When Cd2PtO4 (space group Pbam) is calculated with optB86b-vdW, the unit-cell volume is 174.9 Å³ and the number of atoms in the cell is 14. When trigonal Pt3Ti2Se10 (space group #164) is calculated with PBE+D3(BJ), the unit cell volume (15 atoms) is 308.4 Å³. We ran r²SCAN on Cs2Ni2PaS4 (space group C2/m) and found that its cell volume (Z = 2) is 430.4 Å³. When triclinic RuAu8Sb7F48 (space group #2) is calculated with r2SCAN+rVV10, the conventional cell volume is 945.9 Å³ and the number of formula units Z is 1. When trigonal Mn2AsBr (space group #156) is calculated with optB88-vdW, the cell volume V is 90.94 Å³, the number of atoms in the cell is 4 and the volume per atom is 22.73 Å³. We ran r²SCAN on orthorhombic Mo6W3V2Nb (space group #65) and found that its volume of the conventional unit cell is 371.8 Å³, its number of formula units Z is 2 and its volume per atom is 15.49 Å³. When MgS (space group F-43m) is calculated with r2SCAN+rVV10, the cell volume (8 atoms) is 180.1 Å³. When tetragonal GaZn2CuTe4 (space group #121) is calculated with r²SCAN, the conventional cell volume (16 atoms) is 447.1 Å³. We ran SCAN on monoclinic Al2GaIn5P6Sb2 (space group #6) and found that its cell volume (16 atoms) is 408.0 Å³. We ran vdW-DF2 on cubic holmium nitride (space group #225) and found that its unit cell volume is 122.6 Å³ and its number of atoms in the cell is 8. When orthorhombic TaZrSiGe (space group #47) is calculated with r²SCAN, the volume of the unit cell (Z = 1) is 69.54 Å³. We ran PET-OMat-S (machine-learned potential) on hexagonal Pt6MoNb (space group #187) and found that its unit cell volume (Z = 1) is 126.0 Å³.